DFT results

NbWMoS6 (Cm), sheet, 2 layers by PBE+D3(BJ) -> cleaving energy 0.6 J m-2
Nowotny–Juza lithium zinc nitride by PET-MAD-S 1.6 (machine-learned potential) -> lowest optical-branch frequency at the BZ center (negative for an imaginary mode) 342.6 cm^-1, direction-averaged lattice contribution to the thermal conductivity at room temperature 16.01 W/mK, average lattice thermal conductivity of the isotopically pure crystal at room temperature 19.01 W/mK